AuTi3 in Cmcm by r2SCAN+SOC => conventional cell volume 268.2 Å³, number of formula units Z 4
Li2SnGeS4 in I-42m by PET-MAD-S 1.6 (machine-learned potential) => conventional cell volume 326.3 Å³, number of formula units Z 2
OsCrW2O12 in Imm2 by PET-OMat-S (machine-learned potential) => cell volume V 446.3 Å³, number of atoms in the cell 32
B2 RuTa in Pm-3m by SevenNet-l3i5 (machine-learned potential) => volume of the conventional unit cell (Z = 1) 32.13 Å³
W3Zn2CdGa6 in Fmmm by GGA-PBEsol => unit cell volume (48 atoms) 718.0 Å³
hexagonal perovskite RbCoCl3 in P63/mmc by MACE-MPA-0 (machine-learned potential) => cell volume V 261.8 Å³, number of formula units Z 2
B4N3As in P3m1 by DFT-LDA => unit cell volume 58.78 Å³, number of formula units Z 1
Ti4MoC4 in I4/m by GGA-PBEsol => cell volume V (18 atoms) 196.2 Å³
NaCa2MgPd2Cd4 in P4/mbm by r²SCAN => cell volume 450.2 Å³, number of formula units Z 2
cubic aluminum nitride in F-43m by GGA-PBEsol => unit cell volume (Z = 4) 83.89 Å³
Ti2Mo2C3 in R-3m by r²SCAN => unit-cell volume (hexagonal axes) 240.8 Å³, number of formula units Z 3
LiH3NBr in P2_1 by rev-vdW-DF2 => cell volume V 159.2 Å³, number of atoms in the cell 12, volume per atom 13.27 Å³